First-principles data

Q: What does LDA give for TiIr₂B₄ (space group Immm, orthorhombic)?
A: The near-Fermi-level density of states (DOS, window half-width ≈ 0.2 eV) is 0.331 states/eV per atom.

Q: What does LDA give for InAu₂Sb (space group P4/mmm, tetragonal)?
A: The near-Fermi-level density of states (DOS, window half-width ≈ 0.2 eV) is 0.379 states/eV per atom and the average Fermi velocity is 10.97 10⁵ m/s.

Q: What does PBEsol give for CaCuO₂ (space group P2₁/m, monoclinic) (at 2 GPa)?
A: The near-Fermi-level density of states (DOS, window half-width ≈ 0.2 eV) is 0.247 states/eV per atom.

Q: What does PBEsol give for Si₅C₄Ge (space group Cm, monoclinic)?
A: The near-Fermi-level density of states (DOS, window half-width ≈ 0.2 eV) is 0.105 states/eV per atom.